DFT results

Q: What does HSE06 with spin-orbit coupling where it matters, averaged at 300 K, over all directions give for ordered Hg0.5Cd0.25Zn0.25S [I-4, No. 82] (carriers: both)?
A: The HSE06 mean hole effective mass m_h* is 0.85 m₀.